Calculated properties

- MgVO3 in Cmcm: r2SCAN+U thermal expansion at 300 K (a) 4.7 ppm/K, thermal expansion at 300 K (b) -2.8 ppm/K, thermal expansion at 300 K (c) 3.3 ppm/K
- ditantalum silicide (Ta2Si) in I4/mcm, tetragonal: r²SCAN thermal expansion at 300 K (a) 5.8 ppm/K, thermal expansion at 300 K (b) 5.8 ppm/K, thermal expansion at 300 K (c) 5.1 ppm/K
- V5Se4 in C2/m: r²SCAN thermal expansion at 300 K (a) 18.6 ppm/K, thermal expansion at 300 K (b) 7.5 ppm/K, thermal expansion at 300 K (c) 20.0 ppm/K